Computed values

With PBEsol, we obtain for KPZn (space group P6_3/mmc, no. 194) a volume of the conventional unit cell (6 atoms) of 141.7 Å³ and a volume per atom of 23.61 Å³.
Calculations on AlCrMgS4 (space group Imma, no. 74) with r²SCAN+rVV10 yield a volume of the conventional unit cell of 522.8 Å³ and a number of formula units Z of 4.
Calculations on CdF4Pb (space group P4/mmm, no. 123) with r²SCAN yield a volume of the conventional unit cell (6 atoms) of 90.00 Å³.
Calculations on Z-phase CrNTa (space group P4/nmm, no. 129) with MACE-MPA-0 (machine-learned potential) yield a volume of the conventional unit cell (Z = 2) of 66.95 Å³.
Calculations on Mg2Sn2Sb3P (space group C2) with r²SCAN+rVV10 yield a volume of the conventional unit cell of 505.6 Å³, a number of formula units Z of 2 and a volume per atom of 31.60 Å³.
With r²SCAN+rVV10, we obtain for alpha-Cs3Sb2Cl9 (space group P321) a volume of the conventional unit cell of 449.4 Å³ and a number of atoms in the cell of 14.
Calculations on Ga2Ta (space group P4/mmm, no. 123) with PBEsol yield a volume of the conventional unit cell of 60.18 Å³, a number of formula units Z of 1 and a volume per atom of 20.06 Å³.
Calculations on CdNb2O6 (space group Amm2, no. 38) with SG4 yield a volume of the conventional unit cell (18 atoms) of 352.2 Å³.
With PBEsol, we obtain for GeO2 (space group Cc) a volume of the conventional unit cell of 390.2 Å³ and a number of formula units Z of 8.
Calculations on Be8CoGa (space group R3m, no. 160) with r²SCAN yield a volume of the conventional unit cell (hexagonal axes) of 520.8 Å³ and a number of atoms in the cell of 60.
With HSE06, we obtain for GeNNaO (space group Pmmn, no. 59) a volume of the conventional unit cell of 81.32 Å³ and a number of atoms in the cell of 8.
Calculations on PbPd6SnZn4 (space group C2/m, no. 12) with HSE06 yield a volume of the conventional unit cell of 378.9 Å³ and a number of atoms in the cell of 24.
With HSE06, we obtain for YAlF6 (space group Fm-3m) a volume of the conventional unit cell (32 atoms) of 502.7 Å³ and a volume per atom of 15.71 Å³.
With PBEsol, we obtain for Ag2O2Sr (space group I4_1/amd, no. 141) a volume of the conventional unit cell of 326.6 Å³ and a number of atoms in the cell of 20.
Calculations on IrNiZr2 (space group Amm2, no. 38) with PBEsol yield a volume of the conventional unit cell of 137.7 Å³ and a number of atoms in the cell of 8.
Calculations on AsPt5Sc (space group P4/mmm, no. 123) with r²SCAN yield a volume of the conventional unit cell of 113.5 Å³ and a number of atoms in the cell of 7.
With r²SCAN+rVV10, we obtain for stannite Cu2HgSiTe4 (space group I-42m, no. 121) a volume of the conventional unit cell of 440.6 Å³ and a number of formula units Z of 2.
Calculations on C4ILa3N8 (space group P2_1/m, no. 11) with r²SCAN+rVV10 yield a volume of the conventional unit cell (32 atoms) of 559.4 Å³.
With HSE06, we obtain for CdCu (space group P4/mmm, no. 123) a volume of the conventional unit cell of 32.41 Å³ and a number of atoms in the cell of 2.
With r²SCAN, we obtain for Al5As2N2Sb (space group R3m, no. 160) a volume of the conventional unit cell (hexagonal axes, Z = 3) of 550.8 Å³.
With PET-OMat-S (machine-learned potential), we obtain for Co2Cu2Ni3 (space group Cm, no. 8) a volume of the conventional unit cell (14 atoms) of 154.9 Å³.
Calculations on marcasite-type NiSe2 (space group Pnnm, no. 58) with r²SCAN yield a volume of the conventional unit cell of 112.0 Å³ and a number of formula units Z of 2.
With r²SCAN, we obtain for Cs2CuF6Hg (space group I4/mmm, no. 139) a volume of the conventional unit cell of 353.6 Å³ and a number of formula units Z of 2.
With r²SCAN, we obtain for Be2CaP2 (space group P-3m1, no. 164) a volume of the conventional unit cell (5 atoms) of 80.10 Å³.